DFT results

Crystal & Space group & Method & Result & experimental value \\
\hline
Sb$_5$Se & Imm2, orthorhombic & r2SCAN+rVV10 & G-modulus 18.1 GPa; modulus of elasticity 47.5 GPa; transverse contraction ratio 0.31; density ρ 6.56 g/cm^3; bulk modulus of elasticity 41.9 GPa; A$_U$ 4.9 & - \\
MgGaAlO$_4$ & Imma, orthorhombic & r2SCAN & G-modulus 115 GPa; modulus of elasticity 291 GPa & - \\
C$_6$H$_9$ClN$_2$O$_6$S & P2$_1$, monoclinic & r2SCAN+rVV10 & G-modulus 10.6 GPa; modulus of elasticity 27.5 GPa; transverse contraction ratio 0.29; density ρ 1.89 g/cm^3; bulk modulus of elasticity 21.3 GPa; A$_U$ 0.55 & - \\
GeAs & Fm-3m & PBEsol & G-modulus 49 GPa; modulus of elasticity 124 GPa & - \\
ZrIrPt$_2$ & P4/mmm, tetragonal & r2SCAN & G-modulus 127 GPa; modulus of elasticity 327 GPa & - \\
CaB$_5$O$_7$F$_3$ & Cmc2$_1$, orthorhombic & r2SCAN & G-modulus 40.8 GPa; modulus of elasticity 95.7 GPa; transverse contraction ratio 0.17; density ρ 2.65 g/cm^3; bulk modulus of elasticity 46.0 GPa; A$_U$ 2.8 & - \\
2H-WS$_2$ & - & r2SCAN+rVV10 & G-modulus 43 GPa; modulus of elasticity 105 GPa & WS2 (P63/mmc): Young's modulus = 302.4 GPa (monolayer) \\
LaCuW$_2$O$_8$ & P$\bar{1}$, triclinic & r2SCAN & G-modulus 36.4 GPa; modulus of elasticity 95.6 GPa; transverse contraction ratio 0.31; density ρ 6.93 g/cm^3; bulk modulus of elasticity 75.8 GPa; A$_U$ 2.0 & - \\
Y4Mg3Ru2 & P2/m & r2SCAN & G-modulus 24.9 GPa; modulus of elasticity 64.2 GPa; transverse contraction ratio 0.29; density ρ 4.64 g/cm^3; bulk modulus of elasticity 50.0 GPa; A$_U$ 0.48 & - \\
black P & - & r2SCAN+rVV10 & G-modulus 22 GPa; modulus of elasticity 55 GPa & Young's modulus = 46 GPa (black phosphorus, suspended few-layer flakes 4-30 nm thick, in high vacuum, AFM nanoindentation); P (white, I-43m): shear modulus = 1.77 GPa \\
Bi$_2$NiHfO$_6$ & P2$_1$/c, monoclinic & r2SCAN+U & G-modulus 66.5 GPa; modulus of elasticity 175 GPa; transverse contraction ratio 0.32; density ρ 9.74 g/cm^3; bulk modulus of elasticity 159 GPa; A$_U$ 0.12 & - \\
Sc$_5$ZrZn$_6$ & Cmmm, orthorhombic & r2SCAN & G-modulus 46.2 GPa; modulus of elasticity 118 GPa; transverse contraction ratio 0.27; density ρ 5.31 g/cm^3; bulk modulus of elasticity 86.4 GPa; A$_U$ 2.0 & - \\
La$_5$AuGa$_4$ & P4/mmm, tetragonal & r2SCAN & G-modulus 25.3 GPa; modulus of elasticity 66.2 GPa; transverse contraction ratio 0.31; density ρ 7.25 g/cm^3; bulk modulus of elasticity 58.3 GPa; A$_U$ 0.69 & - \\
SmInS$_3$ & Pmc2$_1$, orthorhombic & r2SCAN+rVV10 & G-modulus 33 GPa; modulus of elasticity 86 GPa & - \\
Hf$_3$Fe$_2$In & P4/mmm, tetragonal & r2SCAN & G-modulus 55.2 GPa; modulus of elasticity 144 GPa; transverse contraction ratio 0.30; density ρ 11.8 g/cm^3; bulk modulus of elasticity 120 GPa; A$_U$ 0.22 & - \\
AuIn$_8$Sn$_2$ & C2/m, monoclinic & r2SCAN & G-modulus 9.2 GPa; modulus of elasticity 25.9 GPa; transverse contraction ratio 0.40; density ρ 7.71 g/cm^3; bulk modulus of elasticity 42.6 GPa; A$_U$ 0.48 & - \\